When As2Cu4Sr (R-3m, #166) is calculated with DFT-r2SCAN, the mean screening shift of Cu 2p3/2 is 0.41 eV. When CuZnSeBr (P3m1) (element: Cu) is calculated with DFT-r2SCAN, the mean screening shift of Cu 2p3/2 is 1.88 eV.